CaSnO3 in I4/mcm | r2SCAN | unit cell volume 250.6 Å³ | number of formula units Z 4 | volume per atom 12.53 Å³